Calculated properties

Compound	Space group	Theory	Bulk modulus [GPa]
Mg4 Rh5 Ti1	P4/mmm	r2SCAN	141